First-principles data

- SnAgAsS4 in Imma: r²SCAN energy separation ΔE to the next valence band 0.00 eV
- Cs2Te2 in Pbam: r²SCAN+rVV10 energy separation ΔE to the next valence band 0.06 eV
- ScSeO4H in P-1: r²SCAN energy separation ΔE to the next valence band 0.02 eV
- CaPtO3 in Pnma: r²SCAN energy separation ΔE to the next valence band 0.00 eV
- tin(IV) oxide (SnO2) in Pnma: r²SCAN energy separation ΔE to the next valence band 0.00 eV
- Rh3PtNa3O8 in R-3m: r²SCAN energy separation ΔE to the next valence band 0.15 eV
- weberite-type TaSm3O7 in C222_1: r²SCAN energy separation ΔE to the next valence band 0.03 eV
- AlGaBeSe4 in I-4: r²SCAN energy separation ΔE to the next valence band 0.00 eV
- Tb7RhI12 in R-3: r²SCAN+rVV10 energy separation ΔE to the next valence band 0.00 eV
- Re3Cs3S4I4 in Fm-3m: r²SCAN+rVV10 energy separation ΔE to the next valence band 0.00 eV
- ThAuKSe3 in Cmcm: r²SCAN+rVV10 energy separation ΔE to the next valence band 0.18 eV
- SnK2O2 in P2_12_12_1: r²SCAN energy separation ΔE to the next valence band 0.07 eV
- KPbLaBr6 in P-31c: r²SCAN+rVV10 energy separation ΔE to the next valence band 0.00 eV
- SnTlCsS3 in P-1: r²SCAN+rVV10 energy separation ΔE to the next valence band 0.28 eV
- AlH2Cl3 in Cmcm: r²SCAN+rVV10 energy separation ΔE to the next valence band 0.07 eV
- LiNa2BN2 in C2/m: r²SCAN energy separation ΔE to the next valence band 0.03 eV
- InLiAs in P-3m1: r²SCAN energy separation ΔE to the next valence band 0.92 eV
- HgCu2GeSe2S2 in Fmm2: r²SCAN energy separation ΔE to the next valence band 0.00 eV
- TbCs3F6 in Fm-3m: r²SCAN energy separation ΔE to the next valence band 0.00 eV
- CeCs2I2Br4 in I4/mmm: r²SCAN+rVV10 energy separation ΔE to the next valence band 0.00 eV
- LiNaSiAs2 in C2/m: r²SCAN energy separation ΔE to the next valence band 0.43 eV
- BNH2F2 in Cmc2_1: r²SCAN+rVV10 energy separation ΔE to the next valence band 0.65 eV
- PdK2BrCl3 in Amm2: r²SCAN+rVV10 energy separation ΔE to the next valence band 0.15 eV
- CaYAuTe3 in Pnma: r²SCAN+rVV10 energy separation ΔE to the next valence band 0.00 eV
- Li2MoO6Te in P2_1/c: r²SCAN energy separation ΔE to the next valence band 0.00 eV
- SrBaNI in R-3m: r²SCAN+rVV10 energy separation ΔE to the next valence band 0.00 eV
- Sr3As2O in Pbam: r²SCAN+rVV10 energy separation ΔE to the next valence band 0.07 eV
- IrSiS in P2_1/c: r²SCAN energy separation ΔE to the next valence band 0.00 eV
- CsCl-type caesium fluoride in Pm-3m: r²SCAN energy separation ΔE to the next valence band 0.00 eV
- SrBa2B6O12 in R-3c: r²SCAN energy separation ΔE to the next valence band 0.00 eV
- BaInSb in P3m1: r²SCAN+rVV10 energy separation ΔE to the next valence band 1.16 eV
- Ag3KCs2As2 in R-3m: r²SCAN+rVV10 energy separation ΔE to the next valence band 0.07 eV